First-principles data

When rhombohedral K2LiAlF6 (R-3m, #166) is calculated with r²SCAN, the ε_inf is 2.00.